Q: What does DFT-r2SCAN give for Mg3Ag3Al2 in Immm?
A: The unscreened Drude ħω_p is 7.16 eV, the lowest of the three principal unscreened plasma energies is 6.72 eV, the lowest volume plasmon energy E_p is 10.08 eV, the negative of the ratio of the real to the imaginary part of the permittivity at 633 nm is 1.3, the solar absorptance of an opaque sample is 19 % and the light transmittance τ_v of a 10 nm layer is 18 %.